DFT results

- alpha-Hf: DFT-LDA cell volume V (2 atoms) 41.83 Å³
- hexagonal WTaS₄ (#187): PBE+D3(BJ) volume of the conventional unit cell 108.5 Å³, number of formula units Z 1, volume per atom 18.09 Å³